According to r²SCAN+DMFT at 600 K with a fixed double counting, paramagnetic, Co3Cu5 (R-3m, No. 166) has a charge gap of the paramagnetic DMFT solution of 0.0 eV, a largest instantaneous local magnetic moment along one axis from DMFT of 1.54 Bohr magnetons and a largest long-time local moment (z component, paramagnetic DMFT) of 0.60 Bohr magnetons.
At the HSE06 hybrid DFT level, a H–N defect pair (H_{i}–N_{i}) in 4H-SiC (remark: N_i can rearrange into a lower defect) shows an association energy for (H_{i}–N_{i})^{•} from H_{i}^{•} + N_{i}^{×} (positive = bound) of 2.09 eV and an association energy for (H_{i}–N_{i})^{×} from H_{i}^{•} + N_{i}′ (positive = bound) of 3.52 eV.
At the r2SCAN meta-GGA level, Li5AgS3 (C2/c) shows an electron effective mass of 0.37 m0.
According to r²SCAN+D4, AgLaTe2 (R-3m) (remark: without LO-TO splitting) has a highest-frequency Γ mode without LO–TO splitting of 127 1/cm.
According to r²SCAN+SOC, HfRhSi (Pnma, No. 62) has an average volume per atom of 15.6 Å³/atom.
At the r2SCAN meta-GGA level, BaSr(O2)2 (C2/m) shows a low-frequency dielectric constant of 16.7.
According to r²SCAN with HSE06 band edges, a Tm-on-U antisite defect (Tm_{U}) in Tm6UO12 (R-3, No. 148) (remark: further charges may be stable; 4f levels left out) has a (-2/-3) charge transition level above the VBM of 1.54 eV and a (-2/-3) charge transition level below the CBM of 2.18 eV.
At the r2SCAN meta-GGA level, theta-Al2O3 shows an average total dielectric constant (electronic + ionic) of 8.2, an average polar optical phonon energy ħω_po of 99 meV and an average phonon energy ⟨ħω⟩ of 62 meV. Measurements on Al2O3 (phase not stated) find a static permittivity of 9.6 (ceramic, at 60 Hz).
At the r²SCAN+rVV10 level, AcMg3Sb3 (R-3) shows an EFG tensor eigenvalue Vzz for Sb of -4.01 ×10²¹ V/m², an EFG asymmetry (Sb) of 0.97, a magnitude of the Sb quadrupole coupling constant of 52.6 MHz and a highest Sb NQR frequency of 14.0 MHz.
According to r2SCAN meta-GGA, Ni3Ge(101) surface (I4/mmm, No. 139) (outermost layer half a layer of Ge, subsurface Ni) has an outward displacement of the outermost Ge atoms relative to the slab centre of -0.22 Å.
According to r²SCAN+rVV10, BaCu2SnSeS3(010) surface (P1, No. 1) (outermost layer half a layer of Ba, subsurface Se, from the bulk band edges) has a surface electron affinity χ of 2.50 eV.
At the DFT (PBEsol) level, Y2ZrInN (P4/mmm, No. 123) shows a bulk modulus of 109 GPa.